Within HSE06 + SOC, holes in β-magnesium sulfate is found to have a maximum power factor per unit relaxation time (PF/τ) at room temperature of 15 ×10¹⁰ W/(m K² s), a maximum power factor per unit relaxation time (PF/τ) at 600 K of 27 ×10¹⁰ W/(m K² s) and a maximum power factor per unit relaxation time (PF/τ) at 900 K of 30 ×10¹⁰ W/(m K² s).

Within r²SCAN + SOC, electrons in Ba3In4O9 (R32) is found to have a maximum power factor per unit relaxation time (PF/τ) at room temperature of 2.2 ×10¹⁰ W/(m K² s), a maximum power factor per unit relaxation time (PF/τ) at 600 K of 6.0 ×10¹⁰ W/(m K² s) and a maximum power factor per unit relaxation time (PF/τ) at 900 K of 11 ×10¹⁰ W/(m K² s).

Holes in cuprite (cuprous oxide) was studied in r²SCAN + SOC (remark: The undoped crystal's own electrons and holes change the coefficient by 10 μV/K or more up to 10¹⁸ per cm³ at 600 K and up to 10¹⁹ at 900 K, and the second set's often at heavier doping and lower temperature too. Those values, of which some even have their sign reversed, hang on the gap, and on giving electrons and holes the same relaxation time. r2SCAN usually makes a gap too narrow. HSE06 gives these bands a gap of 1.92 eV), where its maximum power factor per unit relaxation time (PF/τ) at room temperature equals 15 ×10¹⁰ W/(m K² s), its maximum power factor per unit relaxation time (PF/τ) at 600 K equals 39 ×10¹⁰ W/(m K² s) and its maximum power factor per unit relaxation time (PF/τ) at 900 K equals 58 ×10¹⁰ W/(m K² s).

Holes in lithium uranate (Pnma, no. 62) was studied in HSE06 + SOC (remark: The holes are so heavy that they may hop rather than move in bands, which the calculation assumes), where its maximum power factor per unit relaxation time (PF/τ) at room temperature equals 11 ×10¹⁰ W/(m K² s), its maximum power factor per unit relaxation time (PF/τ) at 600 K equals 15 ×10¹⁰ W/(m K² s) and its maximum power factor per unit relaxation time (PF/τ) at 900 K equals 16 ×10¹⁰ W/(m K² s).

Within HSE06 + SOC, holes in Ca4 P2 Te1 (I-42d, no. 122) is found to have a maximum power factor per unit relaxation time (PF/τ) at room temperature of 4.6 ×10¹⁰ W/(m K² s), a maximum power factor per unit relaxation time (PF/τ) at 600 K of 14 ×10¹⁰ W/(m K² s) and a maximum power factor per unit relaxation time (PF/τ) at 900 K of 24 ×10¹⁰ W/(m K² s).

Electron transport in O6 Te2 Ti1 (P2<sub>1</sub>/c, no. 14) was studied in HSE06 + SOC, where its maximum S²σ/τ at room temperature for abs(S) ≥ 100 μV/K equals 6.4 ×10¹⁰ W/(m K² s).

Within r²SCAN + SOC, holes in Ca2 Mg1 O3 (P-3m1, no. 164) is found to have a maximum S²σ/τ at room temperature for abs(S) ≥ 100 μV/K of 12 ×10¹⁰ W/(m K² s).

Holes in Ca2 Hf1 O6 Zr1 (P2<sub>1</sub>/c, no. 14) was studied in HSE06 + SOC, where its maximum power factor per unit relaxation time (PF/τ) at room temperature equals 9.3 ×10¹⁰ W/(m K² s), its maximum power factor per unit relaxation time (PF/τ) at 600 K equals 21 ×10¹⁰ W/(m K² s) and its maximum power factor per unit relaxation time (PF/τ) at 900 K equals 26 ×10¹⁰ W/(m K² s).

Holes in matlockite (PbClF) (P4/nmm) was studied in HSE06 + SOC, where its maximum power factor per unit relaxation time (PF/τ) at room temperature equals 31 ×10¹⁰ W/(m K² s), its maximum power factor per unit relaxation time (PF/τ) at 600 K equals 56 ×10¹⁰ W/(m K² s) and its maximum power factor per unit relaxation time (PF/τ) at 900 K equals 73 ×10¹⁰ W/(m K² s).

Holes in calcite-type zinc carbonate was studied in r²SCAN + SOC, where its maximum power factor per unit relaxation time (PF/τ) at room temperature equals 33 ×10¹⁰ W/(m K² s), its maximum power factor per unit relaxation time (PF/τ) at 600 K equals 63 ×10¹⁰ W/(m K² s) and its maximum power factor per unit relaxation time (PF/τ) at 900 K equals 78 ×10¹⁰ W/(m K² s).

Holes in Mg1 O8 S2 Sn1 (C2/m, no. 12) was studied in HSE06 + SOC, where its maximum power factor per unit relaxation time (PF/τ) at room temperature equals 12 ×10¹⁰ W/(m K² s), its maximum power factor per unit relaxation time (PF/τ) at 600 K equals 23 ×10¹⁰ W/(m K² s) and its maximum power factor per unit relaxation time (PF/τ) at 900 K equals 28 ×10¹⁰ W/(m K² s).

Electron transport in Al2 Te5 (I4/m, no. 87) was studied in HSE06 + SOC, where its maximum S²σ/τ at room temperature for abs(S) ≥ 100 μV/K equals 6.2 ×10¹⁰ W/(m K² s).

Holes in Al1 H1 Li1 O5 P1 (P-1, no. 2) was studied in r²SCAN + SOC, where its maximum power factor per unit relaxation time (PF/τ) at room temperature equals 14 ×10¹⁰ W/(m K² s), its maximum power factor per unit relaxation time (PF/τ) at 600 K equals 21 ×10¹⁰ W/(m K² s) and its maximum power factor per unit relaxation time (PF/τ) at 900 K equals 25 ×10¹⁰ W/(m K² s).

Within HSE06 + SOC, holes in hilgardite-1A (Ca<sub>2</sub>B<sub>5</sub>O<sub>9</sub>Cl·H<sub>2</sub>O) is found to have a maximum power factor per unit relaxation time (PF/τ) at room temperature of 12 ×10¹⁰ W/(m K² s), a maximum power factor per unit relaxation time (PF/τ) at 600 K of 14 ×10¹⁰ W/(m K² s) and a maximum power factor per unit relaxation time (PF/τ) at 900 K of 12 ×10¹⁰ W/(m K² s).

Within r²SCAN + SOC, electron transport in Hf1 O8 Zr3 (P-1, no. 2) is found to have a maximum power factor per unit relaxation time (PF/τ) at room temperature of 8.7 ×10¹⁰ W/(m K² s), a maximum power factor per unit relaxation time (PF/τ) at 600 K of 19 ×10¹⁰ W/(m K² s) and a maximum power factor per unit relaxation time (PF/τ) at 900 K of 29 ×10¹⁰ W/(m K² s).

Within HSE06, holes in NdSF (P4/nmm) is found to have a maximum power factor per unit relaxation time (PF/τ) at room temperature of 18 ×10¹⁰ W/(m K² s), a maximum power factor per unit relaxation time (PF/τ) at 600 K of 37 ×10¹⁰ W/(m K² s) and a maximum power factor per unit relaxation time (PF/τ) at 900 K of 62 ×10¹⁰ W/(m K² s).

Electron transport in Hf1 Mg1 Pt2 Sb2 (I-42d, no. 122) was studied in HSE06 + SOC, where its maximum S²σ/τ at room temperature for abs(S) ≥ 100 μV/K equals 0.86 ×10¹⁰ W/(m K² s) and its maximum S²σ/τ at 600 K for abs(S) ≥ 100 μV/K equals 3.4 ×10¹⁰ W/(m K² s).

Within HSE06 + SOC, holes in Ba1 Cu2 P2 S6 (P-1, no. 2) is found to have a maximum power factor per unit relaxation time (PF/τ) at room temperature of 11 ×10¹⁰ W/(m K² s), a maximum power factor per unit relaxation time (PF/τ) at 600 K of 20 ×10¹⁰ W/(m K² s) and a maximum power factor per unit relaxation time (PF/τ) at 900 K of 25 ×10¹⁰ W/(m K² s).

Within r²SCAN + SOC, holes in silica (P2<sub>1</sub>/c, no. 14) is found to have a maximum power factor per unit relaxation time (PF/τ) at room temperature of 8.1 ×10¹⁰ W/(m K² s), a maximum power factor per unit relaxation time (PF/τ) at 600 K of 18 ×10¹⁰ W/(m K² s) and a maximum power factor per unit relaxation time (PF/τ) at 900 K of 21 ×10¹⁰ W/(m K² s).

Within HSE06 + SOC, electron transport in C<sub>18</sub>H<sub>12</sub>N<sub>6</sub>O<sub>4</sub>Zn (C2, no. 5) (remark: The electrons are so heavy that they may hop rather than move in bands, which the calculation assumes) is found to have a maximum power factor per unit relaxation time (PF/τ) at room temperature of 4.4 ×10¹⁰ W/(m K² s), a maximum power factor per unit relaxation time (PF/τ) at 600 K of 4.0 ×10¹⁰ W/(m K² s) and a maximum power factor per unit relaxation time (PF/τ) at 900 K of 3.6 ×10¹⁰ W/(m K² s).

Electrons in TiCoAs (Pnma) was studied in HSE06 + SOC, where its maximum power factor per unit relaxation time (PF/τ) at room temperature equals 4.4 ×10¹⁰ W/(m K² s), its maximum power factor per unit relaxation time (PF/τ) at 600 K equals 8.9 ×10¹⁰ W/(m K² s) and its maximum power factor per unit relaxation time (PF/τ) at 900 K equals 8.9 ×10¹⁰ W/(m K² s).

Within HSE06 + SOC, electron transport in Sr<sub>2</sub>Sn(Se<sub>4</sub>)(OH)<sub>6</sub>·6H<sub>2</sub>O (P-1, no. 2) is found to have a maximum power factor per unit relaxation time (PF/τ) at room temperature of 9.1 ×10¹⁰ W/(m K² s), a maximum power factor per unit relaxation time (PF/τ) at 600 K of 19 ×10¹⁰ W/(m K² s) and a maximum power factor per unit relaxation time (PF/τ) at 900 K of 28 ×10¹⁰ W/(m K² s).

Electrons in CdSe (P63mc) was studied in r²SCAN + SOC, where its maximum power factor per unit relaxation time (PF/τ) at room temperature equals 1.2 ×10¹⁰ W/(m K² s), its maximum power factor per unit relaxation time (PF/τ) at 600 K equals 3.4 ×10¹⁰ W/(m K² s) and its maximum power factor per unit relaxation time (PF/τ) at 900 K equals 6.1 ×10¹⁰ W/(m K² s).

Within r²SCAN + SOC, electron transport in As1 Hg1 S3 Tl1 (Cmce, no. 64) is found to have a maximum S²σ/τ at room temperature for abs(S) ≥ 100 μV/K of 4.0 ×10¹⁰ W/(m K² s).